DFT results

r2SCAN meta-GGA run on hexagonal HfBe5 (P6/mmm, no. 191) finished: mean Bader basin volume (Hf) = 14.4 Å³, mean Bader basin volume (Be) = 9.3 Å³
r²SCAN+rVV10 run on triclinic C5H11CuN3O3 (P-1, no. 2) finished: mean Bader basin volume (Cu) = 11.2 Å³, mean Bader basin volume (C) = 6.7 Å³, mean Bader basin volume (O) = 13.3 Å³, mean Bader basin volume (N) = 14.3 Å³, mean Bader basin volume (H) = 5.7 Å³